Computed values

V2Ni9Ga [P4/mmm, #123] was studied in r²SCAN, where its absorption of a small sphere in water (400 to 700 nm) equals 9.5 μm²/μm³ and its absorption of a small sphere in water (700 to 1350 nm) equals 2.1 μm²/μm³.

YPSe [Pnma] was studied in HSE, where its calculated band gap equals 0.00 eV.

LuP5O14 [C2/c, #15] was studied in r2SCAN shifted to the HSE06 gap, where its onset of direct absorption at 1 per μm equals 8.34 eV, its calculated onset above band gap equals 0.87 eV, its onset of direct absorption at 10 per μm equals 8.93 eV, its direct absorption at 589 nm equals 0.00 per μm and its efficiency of an ideal solar cell 0.5 μm thick by direct absorption equals 0.0 %.

Within r2SCAN+rVV10, CdNbNi2 [P4/mmm, #123] is found to have a volume of 14.2 Å³/atom.

C11H11BrN2O2 [P21, #4] was studied in HSE, where its calculated band gap equals 5.01 eV.

Within HSE, LuWO4Cl [P-1, #2] is found to have a calculated widest gap near the Fermi level of 4.699 eV and a calculated gap between filled and empty levels of 4.699 eV.

Within r2SCAN+rVV10, Hf2Ni9Sn [P4/mmm, #123] (remark: doubtful) is found to have a density of states within about 0.4 eV of the Fermi level of 0.360 states/eV per atom.

NaTlTcCl6 [P-31c, #163] was studied in r2SCAN+rVV10, where its energy above hull equals 63 meV/atom, its cohesive energy equals 3.34 eV/atom, its density equals 3.51 g/cm³ and its formation energy with spin-orbit coupling equals -1.323 eV/atom.

Within LDA, LiAgGa2Te4 [I-4, #82] ([110] axis strained uniaxially by +1.2%) is found to have a calculated band gap of 0.87 eV.

Within r²SCAN, MgPt5Ag2 [I4/mmm, #139] (remark: metallic, and in good metals electrons carry most of the heat) is found to have a bulk over shear modulus of 3.18, a longitudinal sound speed of 4.04 km/s, a transverse sound speed of 1.90 km/s, a mean sound speed of 2.14 km/s, a Debye temperature of 255 K and a minimum lattice thermal conductivity of 0.70 W/(m K).

Within r²SCAN, VFeCoGe [F-43m, #216] is found to have a unscreened plasma energy of free electrons of 2.01 eV, a lowest plasmon of 21.53 eV, an interband onset of 0.41 eV, a sunlight absorbed by an opaque piece of 42 %, a daylight through a 10 nm film of 8 % and a mean interband ε2 from 800 to 2500 nm of 19.

CrCo2Pt9 [P4/mmm, #123] was studied in r²SCAN, where its states at Fermi level with spin-orbit coupling equals 1.11 per eV per atom and its cohesive energy with spin-orbit coupling equals 5.10 eV/atom.

SrSn2Se4 [Fdd2, #43] (structure relaxed with r2SCAN+rVV10) was studied in HSE (remark: it relaxed far from the starting structure), where its calculated band gap equals 1.91 eV.

Pt7Zn12 [Pbam, #55] was studied in r²SCAN, where its states at the Fermi level per eV per atom of its element (Pt 5d) equals 0.16 and its states at the Fermi level per eV per atom of its element (Zn 3d) equals 0.006.

Within r²SCAN, CoRuGa2 [P4/mmm, #123] is found to have an interband ε2 (0.5 eV) of 54, an interband ε2 (0.75 eV) of 34, an interband ε2 (1 eV) of 22, an interband ε2 (1.25 eV) of 21, an interband ε2 (1.5 eV) of 21 and an interband ε2 (2 eV) of 19.

HfZr2N [Cmc21, #36] was studied in r2SCAN, from the Fermi surface, where its mean plasma frequency equals 2.54 eV.